DFT results

crystal & symmetry & method & remark & result \\
\hline
Ba$_{4}$Bi$_{2}$O & P2$_{1}$/m & r2SCAN with spin–orbit coupling & The undoped crystal's own electrons and holes change the coefficient by 10 μV/K or more up to 10¹⁸ per cm³ at 600 K and up to 10¹⁹ at 900 K, and the second set's often at heavier doping and lower temperature too. Those values hang on the gap, and on giving electrons and holes the same relaxation time. r2SCAN usually makes a gap too narrow. HSE06 gives these bands a gap of 0.61 eV & intrinsic Seebeck coefficient along the direction of highest electrical conductivity at 300 K -467 uV/K; intrinsic Seebeck coefficient along the direction of highest electrical conductivity at 600 K -279 uV/K; intrinsic Seebeck coefficient along the direction of highest electrical conductivity at 900 K 120 uV/K; thermopower S at 300 K (undoped, direction of second-highest electrical conductivity) 486 uV/K; thermopower S at 600 K (undoped, direction of second-highest electrical conductivity) 220 uV/K; thermopower S at 900 K (undoped, direction of second-highest electrical conductivity) -197 uV/K \\
Ag$_{2}$HgSiS$_{4}$ & I-42m & r2SCAN with spin–orbit coupling & The undoped crystal's own electrons and holes change the coefficient by 10 μV/K or more up to 10¹⁹ per cm³ at 900 K, and the second set's often at heavier doping and lower temperature too. Those values hang on the gap, and on giving electrons and holes the same relaxation time. r2SCAN usually makes a gap too narrow. HSE06 gives these bands a gap of 1.53 eV & intrinsic S at 600 K -457 uV/K; intrinsic S at 900 K -322 uV/K \\
Bi$_{8}$Te$_{9}$ & R-3m & HSE06 with spin–orbit coupling & - & undoped a-axis Seebeck coefficient at 300 K 34 uV/K; undoped a-axis Seebeck coefficient at 600 K -11 uV/K; undoped a-axis Seebeck coefficient at 900 K -37 uV/K \\
Mg9Si5 & P63/m & r2SCAN with spin–orbit coupling & The undoped crystal's own electrons and holes change the coefficient by 10 μV/K or more up to 10¹⁹ per cm³ at 300 K, up to 10¹⁹ at 600 K and up to 10²⁰ at 900 K, and the second set's often at heavier doping and lower temperature too. Those values, of which some even have their sign reversed, hang on the gap, and on giving electrons and holes the same relaxation time. r2SCAN usually makes a gap too narrow. HSE06 gives these bands a gap of 0.17 eV & undoped a-axis Seebeck coefficient at 300 K -219 uV/K; undoped a-axis Seebeck coefficient at 600 K -183 uV/K; undoped a-axis Seebeck coefficient at 900 K -123 uV/K; Seebeck coefficient along c at zero doping and T = 300 K 110 uV/K; Seebeck coefficient along c at zero doping and T = 600 K 59 uV/K; Seebeck coefficient along c at zero doping and T = 900 K 43 uV/K \\
Rb2Ba3Cu2Sb2S10 & C2/m & r2SCAN with spin–orbit coupling & The undoped crystal's own electrons and holes change the coefficient by 10 μV/K or more up to 10¹⁸ per cm³ at 900 K, and the second set's often at heavier doping and lower temperature too. Those values hang on the gap, and on giving electrons and holes the same relaxation time. r2SCAN usually makes a gap too narrow & intrinsic Seebeck coefficient along the direction of highest electrical conductivity at 900 K -225 uV/K; thermopower S at 900 K (undoped, direction of second-highest electrical conductivity) -710 uV/K; thermoelectric power of the undoped crystal along its least conducting principal axis at 900 K -246 uV/K \\
SrZnSn & P63/mmc & HSE06 with spin–orbit coupling & - & undoped a-axis Seebeck coefficient at 300 K -14 uV/K; undoped a-axis Seebeck coefficient at 600 K -10 uV/K; undoped a-axis Seebeck coefficient at 900 K -2 uV/K; Seebeck coefficient along c at zero doping and T = 300 K -95 uV/K; Seebeck coefficient along c at zero doping and T = 600 K -110 uV/K; Seebeck coefficient along c at zero doping and T = 900 K -116 uV/K \\
AgAuO2 & P21/c & HSE06 with spin–orbit coupling & - & intrinsic Seebeck coefficient along the direction of highest electrical conductivity at 900 K -823 uV/K; thermopower S at 900 K (undoped, direction of second-highest electrical conductivity) -285 uV/K; thermoelectric power of the undoped crystal along its least conducting principal axis at 900 K 285 uV/K \\
Ca$_{5}$As$_{4}$ & Cmce & HSE06 with spin–orbit coupling & - & intrinsic S at 600 K -41 uV/K; intrinsic S at 900 K -85 uV/K \\